Calculated properties

formula; symmetry; functional; result
TaLi5O5; C2/m; MACE-MPA-0 (machine-learned potential); "unit cell volume 222.1 Å³; number of formula units Z 2; volume per atom 10.10 Å³"
Si7O2N7H3; P1; r2SCAN; "conventional cell volume 242.8 Å³; number of atoms in the cell 19; volume per atom 12.78 Å³"